First-principles data

Crystal & Space group & System & Method & Remark & Binding energy of one added Si atom [eV] \\
\hline
cubic Y$_{4}$CoGa$_{12}$ & #229 & point defect Si$_{i}$ & r²SCAN & with the framework broken & -1.45 \\